Task: estimate the r2SCAN+rVV10 result for the (010) surface of Cd5(SH)S4Cl [Pmn21].
Answer: depth of the valence band maximum below the vacuum level in semilocal DFT 7.68 eV and surface electron affinity at the semilocal level 5.87 eV